DFT (r2SCAN) gives Ti2Pd2InSb [I-42d] a C11 of 180 GPa, a C12 of 102 GPa, a C13 of 102 GPa, a C33 of 176 GPa, a C44 of 58.5 GPa and a C66 of 58.4 GPa.
DFT (r2SCAN) gives TiV2PtN [P4/mmm] a C11 of 431 GPa, a C12 of 118 GPa, a C13 of 111 GPa, a C33 of 421 GPa, a C44 of 114 GPa and a C66 of 115 GPa.
r2SCAN+rVV10 gives La4SbTe3 [Cmmm] a C44 of 15.0 GPa, a C55 of 68.7 GPa and a C66 of 15.0 GPa.
r2SCAN+rVV10 predicts that YVSe2S2 [P-1] has a C24 of 0.0 GPa, a C25 of -1.5 GPa, a C26 of -6.0 GPa, a C34 of 1.1 GPa, a C35 of 1.8 GPa and a C36 of 0.3 GPa.
DFT (r2SCAN) predicts that La2Zn5Ge [Cmcm] has a C11 of 142 GPa, a C12 of 43.2 GPa, a C13 of 47.7 GPa, a C22 of 136 GPa, a C23 of 31.4 GPa and a C33 of 155 GPa.
r2SCAN+rVV10 predicts that K3Pb2Cl8 [P-1] has a C24 of 0.8 GPa, a C25 of -0.2 GPa, a C26 of 0.7 GPa, a C34 of 0.2 GPa, a C35 of -0.2 GPa and a C36 of 0.6 GPa.
r2SCAN+rVV10 gives La9CSb5O4 [P4/n] a C11 of 132 GPa, a C12 of 49.2 GPa, a C13 of 31.4 GPa, a C33 of 120 GPa, a C44 of 24.0 GPa and a C66 of 34.7 GPa.
r2SCAN+rVV10 predicts that C8H10N4Se2 [C2/c] has a C46 of 0.7 GPa.
DFT (r2SCAN) gives CrFeIr2 [Pmm2] a C44 of 56.9 GPa, a C55 of 146 GPa and a C66 of 131 GPa.
r2SCAN+U gives MgMo2O5 [Cmcm] a C11 of 327 GPa, a C12 of 153 GPa, a C13 of 99.9 GPa, a C22 of 271 GPa, a C23 of 102 GPa and a C33 of 230 GPa.
r2SCAN+U predicts that Ca2CoPdO5 [Cmc21] has a C11 of 277 GPa, a C12 of 86.4 GPa, a C13 of 72.8 GPa, a C22 of 232 GPa, a C23 of 131 GPa and a C33 of 118 GPa.
r2SCAN+rVV10 and r2SCAN gives Cd4Te3S [Pmm2] a C11 of 70.4 GPa, a C12 of 28.6 GPa, a C13 of 40.8 GPa, a C22 of 71.9 GPa, a C23 of 41.1 GPa and a C33 of 55.6 GPa.
DFT (r2SCAN) predicts that TlAlF4 [C2/c] has a C46 of -11.3 GPa.
r2SCAN+rVV10 predicts that Y6SbP2Te3 [C2/m] has a C11 of 157 GPa, a C12 of 24.4 GPa, a C13 of 33.2 GPa, a C22 of 134 GPa, a C23 of 61.8 GPa and a C33 of 124 GPa.
DFT (r2SCAN) gives Sc2Zn2In [Cmmm] a C44 of 47.8 GPa, a C55 of 54.5 GPa and a C66 of 62.0 GPa.
DFT (r2SCAN) gives Mg(OH)F [Pnma] a C44 of 37.2 GPa, a C55 of 48.6 GPa and a C66 of 58.7 GPa.
r2SCAN+rVV10 gives C13H15NO3 [P-1] a C24 of 0.0 GPa, a C25 of 0.2 GPa, a C26 of 2.2 GPa, a C34 of 3.8 GPa, a C35 of -5.8 GPa and a C36 of 0.7 GPa.
r2SCAN+rVV10 gives Ag3SnSe4 [I-42m] a C11 of 60.7 GPa, a C12 of 52.3 GPa, a C13 of 52.3 GPa, a C33 of 62.7 GPa, a C44 of 13.8 GPa and a C66 of 15.1 GPa.
DFT (r2SCAN) predicts that LaCuSeS [P21/c] has a C11 of 78.8 GPa, a C12 of 49.4 GPa, a C13 of 51.0 GPa, a C22 of 146 GPa, a C23 of 49.0 GPa and a C33 of 106 GPa.
DFT (r2SCAN) predicts that Sr2ZnGa2 [C2/m] has a C46 of -2.7 GPa.
DFT (r2SCAN) gives Mg8Au2Ga [C2/m] a C46 of -1.1 GPa.
DFT (r2SCAN) predicts that Sr2Pa(SH)S4 [Cmc21] has a C44 of 20.6 GPa, a C55 of 24.3 GPa and a C66 of 20.3 GPa.
DFT (r2SCAN) predicts that Al5As3S3 [Pmm2] has a C11 of 124 GPa, a C12 of 12.5 GPa, a C13 of 35.1 GPa, a C22 of 112 GPa, a C23 of 33.0 GPa and a C33 of 75.8 GPa.
r2SCAN+rVV10 predicts that Ba3Al3P5 [R-3c] has a C11 of 69.4 GPa, a C12 of 36.5 GPa, a C13 of 27.4 GPa, a C33 of 84.9 GPa, a C44 of 31.7 GPa and a C14 of -2.9 GPa.